When GdFeO3-type bismuth manganite is calculated with DFT (r2SCAN), the equilibrium crystal shape (ECS) flatness is 1.083, the area-averaged γ of the equilibrium crystal shape (ECS) is 0.76 J/m2, the nanoparticle formation energy (size 5 nm) is -1.591 eV/atom and the sphericity of the Wulff shape is 0.94.